DFT results

| Compound | Symmetry | Case | Method | Remark | Result |
|---|---|---|---|---|---|
| amorphous Si$_{0.883}$N$_{0.117}$:H (23 at.% H, 2.137 g/cc) | - | - | r2SCAN | a learned potential made the glass | low-frequency dielectric constant 12.803 |
| Al$_3$GaIn$_4$P$_8$ | I-4m2 | - | PBEsol | doubtful | static ε$_r$ 12.4 |
| WNi2Rh6 | C2/m | - | r2SCAN | - | W-site V$_{zz}$ -3.88 ×10²¹ V/m²; quadrupole asymmetry parameter for tungsten 0.22; Ni-site V$_{zz}$ 0.40 ×10²¹ V/m²; quadrupole asymmetry parameter for nickel 0.86; modulus of the nickel nuclear quadrupole coupling e²Qq/h 1.57 MHz; highest NQR transition frequency for Ni 0.874 MHz |
| AuPd$_2$Te$_4$ | C2/m | - | r2SCAN+rVV10 | metallic, and in good metals electrons carry most of the heat | Pugh's ductility index (B/G) 4.20; compressional wave velocity 3.28 km s⁻¹; transverse elastic wave velocity v$_t$ 1.39 km s⁻¹; mean sound speed 1.58 km s⁻¹; Debye temp. 162 K; minimal lattice thermal conductivity (k$_{min}$) 0.40 W/mK |
| OSrTeZn | P6$_3$mc | free carriers (electrons) | r2SCAN+SOC | - | 600 K Seebeck coefficient when doped to 1e+18 carriers per cubic centimeter -404 μV K⁻¹; 600 K Seebeck coefficient when doped to 1e+19 carriers per cubic centimeter -218 μV K⁻¹; 600 K Seebeck coefficient when doped to 1e+20 carriers per cubic centimeter -129 μV K⁻¹; 600 K Seebeck coefficient when doped to 1e+21 carriers per cubic centimeter -100 μV K⁻¹ |
| tetragonal NiZn | - | - | r2SCAN | - | nickel 3d density of states at the Fermi energy per eV per nickel atom 0.30; zinc 3d density of states at the Fermi energy per eV per zinc atom 0.010 |
| caesium hexabromoniobate(V) | C2/c | - | r2SCAN+rVV10 | - | Bader volume averaged over Cs sites 36.8 Å³; Bader volume averaged over Nb sites 12.1 Å³; Bader volume averaged over Br sites 35.1 Å³ |
| Cu$_2$GaInTe$_4$ | I-4 | - | HSE06 | - | formation energy per atom -0.42 eV atom⁻¹ |
| Ba2Ge | Pnma | - | r2SCAN | - | calculated E$_{gap}$ 0.19 eV |
| Ti7TaC8 | Fm-3m | - | r2SCAN | - | superconducting critical temperature T$_c$ at μ* = 0.10 0.21 K; superconducting critical temperature T$_c$ at μ* = 0.16 0.00 K |
| CaHfNi$_2$ | P4/mmm | - | r2SCAN | - | calculated E$_{gap}$ 0.00 eV |
| MgPt2 | I41/amd | - | r2SCAN | - | Mg-site V$_{zz}$ -0.61 ×10²¹ V/m²; quadrupole asymmetry parameter for magnesium 0.52; modulus of the magnesium nuclear quadrupole coupling e²Qq/h 2.94 MHz; highest NQR transition frequency for Mg 0.843 MHz |
| dinickel nitride | Pbcn | - | OFR2 | doubtful: it includes the strain energy of another functional's geometry | formation energy per atom 0.08 eV atom⁻¹ |
| AlNbTc | Amm2 | - | r2SCAN | the magnetic order is undecided | total magnetic moment per atom 0.03 μ_B/atom |
| Sc8PtAg2 | C2/m | - | r2SCAN | - | calculated band gap with SOC 0.00 eV |
| Ga12PdTb4 | #229 | - | r2SCAN | - | 4p orbital population per Ga atom (occupied states) 2.0; centre of gravity of the occupied Ga 4p states with respect to the Fermi energy -3.42 eV |